Calculated properties

| Formula | Theory | Remark | Kubo-Greenwood resistivity at 300 K [μΩ cm] |
|---|---|---|---|
| Ni41Cu24Al23P12 glass | r2SCAN | a learned potential made the glass | 147 |
| W48Zr38Al14 glass | r2SCAN | a learned potential made the glass | 161 |